Q: What does r2SCAN give for Sn-119 Moessbauer spectrometry of Ba1 Ir1 Sn1 Zn2 (space group P4/mmm, tetragonal)?
A: The tin isomer shift referenced to SnO₂ or CaSnO₃ is 2.03 mm/s, the quadrupole splitting ΔEQ of Sn is 2.62 mm/s, the principal EFG component Vzz at the Sn site is -31.7 ×10²¹ V/m² and the Sn-site field-gradient asymmetry parameter is 0.00.

Q: What does rVV10 give for Ge3 O4 Zn1 (space group Pmm2, orthorhombic)?
A: The theoretical Eg (direct) is 1.873 eV.

Task: estimate the r2SCAN with spin–orbit coupling result for mobile holes (h⁺) in As2 In1 K2 Na1 (space group Ibam, orthorhombic) (remark: The undoped crystal's own electrons and holes change the coefficient by 10 μV/K or more up to 10¹⁸ per cm³ at 900 K, and the second set's often at heavier doping and lower temperature too. Those values hang on the gap, and on giving electrons and holes the same relaxation time. r2SCAN usually makes a gap too narrow. HSE06 gives these bands a gap of 1.37 eV).
Answer: thermopower S with 1e+18 carriers/cm³ at 900 K 682 μV/K, thermopower S with 1e+19 carriers/cm³ at 900 K 516 μV/K, thermopower S with 1e+20 carriers/cm³ at 900 K 320 μV/K and thermopower S with 1e+21 carriers/cm³ at 900 K 145 μV/K

Task: estimate the r2SCAN result for Ag1 Be4 O7 Sb1 (space group P6₃mc, hexagonal).
Answer: average volume per atom 8.8 A^3/atom

Q: What does r2SCAN give for spinel LiTi₂O₄?
A: The net spin moment is 0.09 μ_B/atom.

Q: What does r2SCAN give for Ga1 Ni4 Sn3 Y2 (space group P4̄m2, tetragonal)?
A: The mass per unit volume is 7.61 g cm⁻³.

Task: estimate the r2SCAN result for Au2 Ba1 Ga5 (space group Immm, orthorhombic).
Answer: principal EFG component Vzz at the Ba site 6.88 ×10²¹ V/m², Ba-site field-gradient asymmetry parameter 0.28, Ba quadrupolar coupling constant CQ (absolute value) 39.3 MHz and highest pure quadrupole resonance frequency of barium 19.9 MHz

Q: What does r2SCAN give for B1 K1 O14 S4 (space group Cc, monoclinic)?
A: The S–O nearest-neighbor distance is 1.41 angstrom, the B–O nearest-neighbor distance is 1.46 angstrom and the K–O nearest-neighbor distance is 2.72 angstrom.

Q: What does r2SCAN give for the (001) surface of alpha'-Sr2SiO4 (space group Pnma) (ending in Sr over 2 O)?
A: The directionally averaged tensile surface stress is 0.6 N/m.

Q: What does r2SCAN give for Cr1 Cs2 I2 O12 U1 (space group P2₁/c, monoclinic)?
A: The U 5f orbital occupancy per atom is 2.6, the uranium 5f band centre (filled states only, valence band top at zero) is -1.89 eV, the I 5p orbital occupancy per atom is 2.2, the iodine 5p band centre (filled states only, valence band top at zero) is -4.67 eV, the O 2p orbital occupancy per atom is 4.7 and the oxygen 2p band centre (filled states only, valence band top at zero) is -2.13 eV.

Task: estimate the r2SCAN+rVV10 result for In1 S2 Zr1 (space group P3m1, trigonal).
Answer: imaginary part of the dielectric constant due to interband transitions at 3 eV 7.8 and imaginary part of the dielectric constant due to interband transitions at 5 eV 7.1

Task: estimate the r2SCAN result for the (001) Bi1 S6 Sc3 surface (space group P2₁/m, monoclinic) (terminated by Sc over S, from the bulk band edges).
Answer: surface EA 3.72 eV

Q: What does r2SCAN+rVV10 give for Ca1 I8 Li3 Tl3 (space group R3̄m, rhombohedral)?
A: The principal EFG component Vzz at the Ca site is 0.39 ×10²¹ V/m², the Ca-site field-gradient asymmetry parameter is 0.00, the Ca quadrupolar coupling constant CQ (absolute value) is 0.386 MHz and the highest pure quadrupole resonance frequency of calcium is 0.083 MHz.

Task: estimate the r2SCAN+U and HSE06 result for NiCr2GeO6 (space group R3).
Answer: elastic tensor component C11 390 GPa, elastic tensor component C12 162 GPa, elastic tensor component C13 148 GPa, elastic tensor component C33 351 GPa, elastic tensor component C44 127 GPa and elastic tensor component C14 -1.7 GPa

Task: estimate the r2SCAN result for Ga2 Hf1 Pd1 (space group P4/mmm, tetragonal).
Answer: Pd quadrupolar coupling constant CQ (absolute value) 6.70 MHz, highest pure quadrupole resonance frequency of palladium 2.01 MHz, principal EFG component Vzz at the Ga site 7.85 ×10²¹ V/m², Ga-site field-gradient asymmetry parameter 0.28, Ga quadrupolar coupling constant CQ (absolute value) 32.5 MHz and highest pure quadrupole resonance frequency of gallium 16.4 MHz

Q: What does r2SCAN give for YBa2Au3O6 (space group P4/mmm)?
A: The mass per unit volume is 8.255 g cm⁻³, the nearest-neighbor distance averaged over all atoms is 2.229 angstrom, the unit-cell edge length a is 4.102 angstrom, the c-axis lattice parameter is 12.55 angstrom and the mean first-shell distance at the Au site is 2.049 angstrom.

Task: estimate the r2SCAN+rVV10 shifted to the HSE06 gap result for Pu1 Sc2 Se6 Tl3 (space group C2/m, monoclinic).
Answer: theoretical onset energy in excess of the band gap Eg 0.30 eV, E_onset (direct absorption, α = 10/μm) 2.67 eV, absorption coefficient at 589 nm from direct transitions 2.1 per μm and ideal solar conversion efficiency of a 0.5 micron thick PV cell without phonon-assisted absorption 22.0 %

Task: estimate the r2SCAN with spin–orbit coupling result for mobile holes (h⁺) in Al2 O7 Si2 (space group C2/m, monoclinic).
Answer: thermopower S with 1e+18 carriers/cm³ at 900 K 885 μV/K, thermopower S with 1e+19 carriers/cm³ at 900 K 687 μV/K, thermopower S with 1e+20 carriers/cm³ at 900 K 488 μV/K and thermopower S with 1e+21 carriers/cm³ at 900 K 290 μV/K

Q: What does MVS give for Rb2CrCl2Br2 (space group I4/mmm) (no spin)?
A: The theoretical bandgap is 0.00 eV.

Task: estimate the r2SCAN result for Al1 Ni1 Y3 (space group Pnma, orthorhombic).
Answer: Drude plasma frequency 2.57 eV, r.m.s. Fermi speed 2.78 ×10⁵ m/s, interconnect figure of merit ρλ 21.9 ×10⁻¹⁶ Ω m², plasma frequency along the direction where it is lowest 1.78 eV, maximum plasma energy ħω_p 3.59 eV and product of bulk resistivity and mean free path (ρ0λ) along the optimal axis 11.7 ×10⁻¹⁶ Ω m²

Task: estimate the r2SCAN with HSE06 band edges result for a Hᵢ center in perovskite lanthanum lutetium oxide (in the growth that favours it most) (remark: further charges may be stable).
Answer: defect formation energy at mid-gap 1.54 eV

Task: estimate the r2SCAN+rVV10 result for Ca5SnBr12 (space group C2/m).
Answer: formation energy from the elements -2.05 eV/atom

Task: estimate the r2SCAN result for As4 O4 Se3 (space group Amm2, orthorhombic).
Answer: average volume per atom 16.8 A^3/atom

Q: What does r2SCAN give for Ba1 Mg9 Zn3 (space group C2/m, monoclinic)?
A: The electron population outside the atomic regions per formula unit is 0.64.